Within DFT (r2SCAN), Cu1 Na1 Nb2 S4 (R3m, #160) is found to have a total spin moment of 0.00 μB/formula unit.
W6Mo (R-3) was studied in DFT (r2SCAN), where its total spin moment equals 0.00 μB/formula unit.
Within DFT (r2SCAN), Cd2 Cu4 Hf2 Ni3 Zn1 (P6<sub>3</sub>mc, #186) (remark: the magnetic order is undecided) is found to have a total spin moment of 0.22 μB/formula unit.
Within DFT (r2SCAN), Cu1 Mg1 Zn3 (P3<sub>1</sub>, #144) is found to have a total spin moment of 0.00 μB/formula unit.